Task: estimate the HSE06 result for Cr3RbS3 [P6_3/m, No. 176].
Answer: computed band gap 1.87 eV

Q: What does PET-OMAD-S+D3(BJ) (machine-learned potential) give for C16H4Cl4N4 [P-1, No. 2] (+1% biaxial (010) strain at constant perpendicular cell length) (remark: doubtful: it relaxed to a cell whose proportions differ from the given one's by over 8%)?
A: The energy relative to the unstrained cell is 0.235 meV/atom and the mean in-plane stress, positive in tension is 0.278 GPa.

Task: estimate the r2SCAN+rVV10 and r2SCAN result for NiGeSe3 [C2/m, No. 12].
Answer: mean longitudinal polar phonon 28 meV

Task: estimate the r2SCAN result for Zr5Ir6Zn [Immm].
Answer: states at the Fermi level 0.58 per eV per atom

Task: estimate the r2SCAN + spin-orbit coupling result for monoclinic sodium azide.
Answer: valence spin splitting 0.00 meV, valence spin splitting coefficient α 0.00 eV Å, conduction spin splitting 0.00 meV and conduction spin splitting coefficient α 0.00 eV Å

Q: What does r2SCAN+rVV10 give for Ta2K3S11(001) [C2/c, No. 15] (KS (out of KS2) termination above S (out of KS2), K, 2 S, KS, Ta2S2, 2 S, 4 S, 2 S, Ta2S2, KS, 2 S, K, KS2, KS2 and K, from the bulk band edges)?
A: The surface ionization energy is 4.97 eV.

Q: What does r2SCAN+rVV10 give for ThY2RbO2N2 [R-3m, No. 166]?
A: The magnetic moment is 0.00 μB per atom.

Q: What does r2SCAN give for Mo4Y2O15(100) [P2_1/c, No. 14]?
A: The adsorption energy of whole H2 in r2SCAN is -0.08 eV.

Q: What does r2SCAN+rVV10 give for C8H20S2Si2 [P-1, No. 2]?
A: The elastic constant (C11) is 14.9 GPa, the elastic constant (C12) is 3.3 GPa, the elastic constant (C13) is 4.6 GPa, the elastic constant (C22) is 17.0 GPa, the elastic constant (C23) is 10.0 GPa and the elastic constant (C33) is 14.1 GPa.

Task: estimate the r2SCAN result for chalcopyrite AIS [I-42d, No. 122] (ε_biax = +2.25% in the (001) plane).
Answer: energy relative to the unstrained cell 3.068 meV/atom and mean in-plane stress, positive in tension 0.889 GPa

Task: estimate the r2SCAN result for TiSi5O12 [P2, No. 3].
Answer: formation energy -3.04 eV per atom

Q: What does HSE06 give for MgBePb4S6 [Cm]?
A: The density is 5.545 g/cm³, the mean distance to the nearest neighbour is 2.392 Å, the lattice constant a is 6.204 Å, the lattice constant b is 16.83 Å, the lattice constant c is 6.050 Å and the β of the conventional cell is 90.38 °.

Q: What does r2SCAN give for YMgGa [P-62m]?
A: The plasmonic quality −ε1/ε2 at 633 nm is 0.09, the sunlight absorbed by an opaque piece is 41 %, the daylight through a 10 nm film is 18 %, the width of hyperbolic range is 0.00 eV and the mean interband ε2 from 800 to 2500 nm is 36.

Task: estimate the r2SCAN+rVV10 result for Bi4Ga2Ba3 [C2/c, No. 15].
Answer: nearest neighbours (Ga–Bi) 2.76 Å and nearest neighbours (Ba–Bi) 3.46 Å

Task: estimate the r2SCAN result for AlGa2InP4 [Amm2, No. 38].
Answer: lowest optical phonon at the zone centre (negative if imaginary) 67.42 cm⁻¹, mean lattice thermal conductivity at 300 K 37.19 W/(m K) and mean lattice thermal conductivity at 300 K with a single isotope of each element 37.92 W/(m K)

Q: What does r2SCAN give for Ni3Y2 [Immm, No. 71]?
A: The reflectance (450 nm) is 55 %, the reflectance (550 nm) is 58 %, the reflectance (633 nm) is 59 % and the reflectance (650 nm) is 59 %.